Simulation summary

compound  space group  functional  result
In4BNP4  No. 160  HISS  unit cell volume (hexagonal axes, Z = 3) 607.0 Å³
ordered Hf0.5Ti0.5N  No. 123  DFT (PBEsol)  volume of the conventional unit cell (4 atoms) 41.78 Å³
BaSrMgTeO6  No. 216  DFT (PBE)  volume of the unit cell (Z = 4) 537.5 Å³
ScGaAl2N4  No. 10  hybrid DFT (HSE06)  unit cell volume 74.43 Å³; number of formula units Z 1
PbZn3Se3Te  No. 160  DFT (PBEsol)  cell volume (hexagonal axes) 650.8 Å³; number of formula units Z 3; volume per atom 27.12 Å³
La6Co2Mn  P-31m  SevenNet-0 (machine-learned potential)  conventional cell volume (Z = 1) 280.4 Å³
TaNbN2  Pmm2  PET-MAD-S 1.6 (machine-learned potential)  unit cell volume 130.1 Å³; number of formula units Z 3
LiPt2Sn  No. 225  DFT (PBEsol)  volume of the conventional unit cell 245.7 Å³; number of atoms in the cell 16
Rb2BaNb2O7  No. 139  r2SCAN+rVV10  conventional cell volume 366.2 Å³; number of formula units Z 2
La2Fe3Co  R-3m  DFT (r2SCAN)  unit cell volume (hexagonal axes) 319.0 Å³; number of atoms in the cell 18
AgSnSe2 (silver tin diselenide)  No. 123  DFT (r2SCAN)  cell volume V 93.32 Å³; number of formula units Z 1
Ti2TaRh6Pt3  No. 25  DFT (r2SCAN)  volume of the conventional unit cell 173.3 Å³; number of atoms in the cell 12